First-principles data

compound  space group  system  method  remark  ΔHf (EF = E_VBM + Eg/2) [eV]
TaNdNaKO₅  No. 129  substitutional Zr impurity at the Nd site (ZrNd), in the growth environment that most promotes this defect  r²SCAN with HSE06 band edges  further charges may be stable  0.11
BaP₄Te₂  No. 62  substitutional C impurity at the P site (CP), Wyckoff position 8d at (0.07, 0.01, 0.46), chemical potential limit that minimizes the defect formation energy  r²SCAN+rVV10 with HSE06 band edges  -  1.69
monoclinic gallium(III) oxide  -  substitutional Ti impurity at the Ga site (TiGa), 4i site at (0.34, 0, 0.19), under the growth conditions most favorable for the defect  r²SCAN with HSE06 band edges  further charges may be stable  -0.97
Mg₂SrS₃  No. 164  H interstitial defect (Hᵢ), in the growth environment that most promotes this defect  r²SCAN with HSE06 band edges  -  1.64
tilasite (CaMgAsO₄F)  -  substitutional Cl impurity at the O site (ClO), at (0.18, 0.44, 0.92), Wyckoff 8f, defect E_form minimized over allowed chemical potentials  r²SCAN with HSE06 band edges  -  1.66
Cs2RbGe2Br7  C2/m  Ge vacancy, in equilibrium with the phases into which the crystal would decompose  r²SCAN+rVV10 with HSE06 band edges  further charges may be stable  -0.57
InCdPSe  No. 160  substitutional Li impurity at the Cd site (LiCd), in the growth environment that most promotes this defect  r²SCAN+rVV10 with HSE06 band edges  -  0.78
PbNaB₅O₉  No. 14  substitutional Si impurity at the B site (SiB), 4e (0.33, 0.11, 0.73), under optimal growth conditions for forming this defect  r²SCAN with HSE06 band edges  further charges may be stable  0.80